{"formula": "Sc3Ti6C8", "sg": "P-31m", "xc": "r²SCAN", "remark": "the magnetic order is undecided", "total magnetic moment per atom [μ_B/atom]": 0.05}
{"formula": "Ag₂BeS₄Si", "sg": "No. 82", "case": "P-for-S substitution (PS)", "xc": "the study of a defect (r2SCAN, against HSE06's band edges)", "defect formation energy E_f (EF at midgap, most favorable chemical potentials) [eV]": 1.14}